bixbyite In2O3 (Ia-3, No. 206), C_O-Zn_In pair; HSE06 (remark: the host may rearrange around C_O(+4)); binding energy (positive if they attract) (C_O(+4) + Zn_In(-1) → C_O–Zn_In(+3)) 2.65 eV
InGaZnO4 (P2/m, No. 10), N_O-Si_Ga pair, ordered alloy; r2SCAN; binding energy (positive if they attract) (N_O(0) + Si_Ga(+1) → N_O–Si_Ga(+1)) 0.02 eV; binding energy (positive if they attract) (N_O(-1) + Si_Ga(+1) → N_O–Si_Ga(0)) 0.64 eV
A-type La2O3, Hf_La-Sr_La pair; PBE0; binding energy (positive if they attract) (Hf_La(+1) + Sr_La(0) → Hf_La–Sr_La(+1)) 0.48 eV; binding energy (positive if they attract) (Hf_La(+1) + Sr_La(-1) → Hf_La–Sr_La(0)) 0.20 eV
β-Si3N4 (P6_3/m, No. 176), Ge_Si-Ti_Si pair; HSE06; binding energy (positive if they attract) (Ge_Si(0) + Ti_Si(0) → Ge_Si–Ti_Si(0)) -0.02 eV; binding energy (positive if they attract) (Ge_Si(0) + Ti_Si(-1) → Ge_Si–Ti_Si(-1)) -0.04 eV
β-Ga2O3 (C2/m, No. 12), C_O-C_O pair; PBE0; binding energy (positive if they attract) (C_O(0) + C_O(+1) → C_O–C_O(+1)) 3.22 eV; binding energy (positive if they attract) (C_O(-1) + C_O(0) → C_O–C_O(-1)) 2.95 eV; binding energy (positive if they attract) (C_O(-1) + C_O(-1) → C_O–C_O(-2)) 3.15 eV
HfZrO4 (Pc, No. 7), Al_Hf-Si_Hf pair, ordered alloy; HSE06 (remark: the host may rearrange around Al_Hf–Si_Hf(+2); the host may rearrange around Al_Hf(+1)); binding energy (positive if they attract) (Al_Hf(+1) + Si_Hf(+1) → Al_Hf–Si_Hf(+2)) 0.63 eV
α-Al2O3, Ca_Al-N_O pair; HSE06; binding energy (positive if they attract) (Fermi level at mid-gap) -0.96 eV; binding energy (positive if they attract) (Fermi level at the conduction band's bottom) -1.08 eV; binding energy (positive if they attract) (between neutral defects) 1.45 eV
monoclinic ZrO2 (P2_1/c, No. 14), F_O-F_i pair; HSE06 (remark: F_O–F_i can rearrange into a lower defect; F_i can rearrange into a lower defect); binding energy (positive if they attract) (F_O(+1) + F_i(-1) → F_O–F_i(0)) 0.66 eV; binding energy (positive if they attract) (F_O(0) + F_i(-1) → F_O–F_i(-1)) 0.61 eV